Within HSE, zirconium diselenide (ZrSe2) (C2/m, no. 12) is found to have a cell volume V (Z = 4) of 256.8 Å³.
Within rMS-RPBEl, LiTi2C (R3m, no. 160) is found to have a unit cell volume (hexagonal axes, 12 atoms) of 186.7 Å³ and a volume per atom of 15.56 Å³.
PtRhNiAl3 (P4mm, no. 99) was studied in SevenNet-l3i5 (machine-learned potential), where its unit cell volume (Z = 1) equals 81.24 Å³ and its volume per atom equals 13.54 Å³.
TlCaRhI6 (P312, no. 149) was studied in GGA-PBEsol, where its unit cell volume (9 atoms) equals 348.9 Å³.
Within DFT-LDA, SnGe (P63mc, no. 186) is found to have a unit cell volume (4 atoms) of 108.9 Å³.
V6RhGa (Pm-3) was studied in TM, where its unit-cell volume equals 106.9 Å³, its number of atoms in the cell equals 8 and its volume per atom equals 13.37 Å³.
HfNb2CN2 (P3m1, no. 156) was studied in GGA-PBEsol, where its cell volume equals 66.08 Å³, its number of formula units Z equals 1 and its volume per atom equals 11.01 Å³.
Ti2SiN4 (Cc) was studied in PET-OMat-S (machine-learned potential) (remark: doubtful: it relaxed to a cell whose proportions differ from the given one's by over 8%), where its unit cell volume (Z = 4) equals 329.2 Å³.
Within r²SCAN, YSiGe (P6/mmm, no. 191) is found to have a cell volume of 367.9 Å³ and a number of atoms in the cell of 18.
KSrScBr6 (P-31c, no. 163) was studied in r2SCAN+rVV10, where its volume of the conventional unit cell (18 atoms) equals 631.6 Å³.
Hf4TiN5 (I4/mmm, no. 139) was studied in GGA-PBE, where its volume of the unit cell equals 225.5 Å³ and its number of formula units Z equals 2.
CuFeRh2O5 (R3m) was studied in r2SCAN+U, where its unit cell volume (hexagonal axes, Z = 3) equals 305.4 Å³.
Within r2SCANh, Cs2PdAs2 (Cmcm, no. 63) is found to have a cell volume (20 atoms) of 686.2 Å³.
kagome Fe3Sn2 was studied in r2SCANh, where its conventional cell volume (hexagonal axes, 30 atoms) equals 507.6 Å³ and its volume per atom equals 16.92 Å³.
LaReN3 (R-3c) was studied in optB86b-vdW, where its unit-cell volume (hexagonal axes) equals 367.2 Å³ and its number of formula units Z equals 6.
PbAt2 (R-3m, no. 166) was studied in DFT-LDA, where its unit-cell volume (hexagonal axes) equals 749.5 Å³, its number of formula units Z equals 6 and its volume per atom equals 41.64 Å³.
Within GGA-PBE, Zr3W2Ir3 (P63/mcm, no. 193) is found to have a cell volume V of 289.8 Å³ and a number of atoms in the cell of 16.
MgTaRu2 (Fm-3m, no. 225) was studied in GGA-PBEsol, where its volume of the conventional unit cell (Z = 4) equals 237.1 Å³.
Within r²SCAN, FeNi5Pd12 (Cmmm, no. 65) is found to have a volume of the unit cell of 492.8 Å³, a number of atoms in the cell of 36 and a volume per atom of 13.69 Å³.
MoRh8 (I4/mmm, no. 139) was studied in GGA-PBEsol, where its cell volume V (Z = 2) equals 245.8 Å³.
Tl2Ce2MnSe6 (C2/m, no. 12) was studied in r2SCAN+rVV10, where its cell volume V equals 659.6 Å³ and its number of atoms in the cell equals 22.
Within MS-PBEl, Zr2MoPd (P4/mmm, no. 123) is found to have a cell volume V (Z = 1) of 73.89 Å³.
Within HSE, In2GaAs2Sb (P1, no. 1) is found to have a unit cell volume of 170.2 Å³ and a number of formula units Z of 1.
cubic rubidium lead triiodide was studied in DFT-LDA, where its cell volume equals 229.6 Å³ and its number of atoms in the cell equals 5.